DFT results

When Pb2GaNbO6 (Amm2) is calculated with AM05, the conventional cell volume is 255.2 Å³ and the number of formula units Z is 2.
When Zr5Ti3Pd2Au2 (Imm2) is calculated with r2SCAN+SOC, the conventional cell volume (24 atoms) is 458.2 Å³.
When KTi4SiO2Te2 (P4/mmm) is calculated with DFT-r2SCAN, the conventional cell volume (Z = 1) is 195.1 Å³.
We ran optPBE-vdW on BaPdS2 (Cmcm) and found that its conventional cell volume (Z = 4) is 418.1 Å³ and its volume per atom is 26.13 Å³.
When Li5AgIn2Al4Se12 (I-4) is calculated with MACE-MPA-0 (machine-learned potential), the conventional cell volume (Z = 2) is 1207 Å³.
We ran DFT-r2SCAN on PtCo2PdNi4 (P-4m2) and found that its conventional cell volume (8 atoms) is 95.21 Å³.
When PtCu3 (Pm-3m) is calculated with DFT-r2SCAN, the conventional cell volume is 50.00 Å³ and the number of atoms in the cell is 4.
When Mg2SeTe (R-3m) is calculated with DFT-HSE06, the conventional cell volume (hexagonal axes, 12 atoms) is 278.3 Å³ and the volume per atom is 23.19 Å³.